At the r2SCAN level, hexagonal intermetallic Cu$_3$In in P6$_3$/mmc, No. 194 shows a closest Cu–Cu contact distance of 2.55 angstrom and a nearest-neighbour Cu–In distance of 2.73 angstrom.
At the PET-MAD-S 1.6 (machine-learned potential) level, tetragonal potassium aluminum selenide (KAlSe$_2$) in I4/mcm, No. 140 shows a c$_{44}$ of 17.12 GPa, a ν (Hill average) of 0.218, a longitudinal acoustic velocity (polycrystalline average) of 3.878 km/s, a S-wave velocity of the polycrystalline material of 2.329 km/s and a Debye temperature from elastic wave velocities of 258.4 K.
At the r2SCAN level, monoclinic intermetallic Cu$_5$Al in C2/m, No. 12 shows a bulk modulus of 155 GPa.
At the HSE06 level, Ba2PdAmO6 in Fm-3m shows a calculated bandgap energy of 1.12 eV.
At the r2SCAN level, orthorhombic intermetallic TiNb$_{11}$ in Cmmm, No. 65 shows a single-crystal elastic constant C11 of 205 GPa, a single-crystal elastic constant C12 of 170 GPa, a single-crystal elastic constant C13 of 131 GPa, a single-crystal elastic constant C22 of 202 GPa, a single-crystal elastic constant C23 of 134 GPa and a single-crystal elastic constant C33 of 238 GPa.
According to r²SCAN with HSE06 band edges, substitutional nitrogen on the oxygen site in tetragonal erbium pyrogermanate (Er$_2$Ge$_2$O$_7$) in P4$_1$2$_1$2, No. 92 (on the 8b lattice site at 0.06, 0.66, 0.18) has a zero-phonon line (ZPL) for electron capture at q = 0 of 3.25 eV, a d$_{FC}$ (electron capture, initial charge state 0) of 1.29 eV, an average phonon energy ⟨ħω⟩ for electron trapping at a defect of charge 0 of 53 meV, a lower bound on the Huang–Rhys factor S for electron capture in charge state 0 of 24.2 and a PL peak position for radiative electron capture by the 0 charge state of 1.96 eV.
At the r²SCAN+rVV10 and r²SCAN level, triclinic BaAg$_2$SnSe$_3$S in P1, No. 1 (remark: signs depend on the cell's orientation) shows a piezoelectric coefficient d$_{31}$ of 1.9 pC/N, a piezoelectric coefficient d$_{32}$ of -2.4 pC/N, a piezoelectric coefficient d$_{33}$ of 1.8 pC/N, a piezoelectric coefficient d$_{34}$ of -5.5 pC/N, a piezoelectric coefficient d$_{35}$ of 0.1 pC/N and a piezoelectric coefficient d$_{36}$ of -0.8 pC/N.
According to r²SCAN with HSE06 band edges, Ge on P's site in Au3SnP7 in P21/m (site 2e at 0.26 0.25 0.71, in the growth that favours it most) has a formation energy with the Fermi level at midgap of 0.29 eV.